| Crystal | Space group | Method | ε′(633 nm) | Imaginary part of the dielectric function at 633 nm |
|---|---|---|---|---|
| ordered Zr3In0.5Ga0.5 | Pm-3, No. 200 | r2SCAN meta-GGA | -6.8 | 23 |
| HfNb2C3 | Immm | r2SCAN meta-GGA | -0.37 | 7.9 |